Calculated properties

Compound  Space group  Theory  ΔHf [eV/atom]
Cd4OS3  Pmn2_1  DFT (r2SCAN)  -0.88
Na4GaCl5  C2/m  PET-MAD-S 1.6 (machine-learned potential)  -1.81
Mn2RuRh  P4/mmm  DFT (r2SCAN)  -0.27
TlBi2O6  P4_2/mnm  hybrid DFT (HSE06)  -0.70
ReAl12  Im-3  DFT (r2SCAN)  -0.14
LaMg2In  P4/mmm  DFT (r2SCAN)  -0.31
Ba8AgAu4  C2/m  DFT (r2SCAN)  -0.49
PdPtAl4  P4/mmm  DFT (r2SCAN)  -0.80